DFT-r2SCAN predicts that Al3Ag7 [C2/m, #12] has a ħω_p (intraband, unscreened) of 7.64 eV, a smallest principal value of unscreened ħω_p of 7.04 eV, a lowest plasmon energy of 9.18 eV, a plasmonic figure of merit −ε′/ε″ at 633 nm of 0.91, a solar absorptivity of the opaque material of 22 % and a light transmittance τ_v of a 10 nm layer of 28 %.
DFT-r2SCAN gives Ga7Pd5Ca [Imm2, #44] a ħω_p (intraband, unscreened) of 3.66 eV, a smallest principal value of unscreened ħω_p of 3.00 eV, a lowest plasmon energy of 14.31 eV, a plasmonic figure of merit −ε′/ε″ at 633 nm of 0.49, a solar absorptivity of the opaque material of 35 % and a light transmittance τ_v of a 10 nm layer of 27 %.
DFT-r2SCAN gives HfZrCu2Ga2 [P-6m2] a ħω_p (intraband, unscreened) of 2.71 eV, a smallest principal value of unscreened ħω_p of 2.03 eV, a lowest plasmon energy of 14.19 eV, a solar absorptivity of the opaque material of 47 %, a light transmittance τ_v of a 10 nm layer of 28 % and a hyperbolic bandwidth of 0.00 eV.
DFT-r2SCAN gives Dy3Pd2Ga9 [Immm] a ħω_p (intraband, unscreened) of 2.87 eV, a smallest principal value of unscreened ħω_p of 2.59 eV, a lowest plasmon energy of 14.64 eV, a solar absorptivity of the opaque material of 40 %, a light transmittance τ_v of a 10 nm layer of 14 % and a hyperbolic bandwidth of 0.00 eV.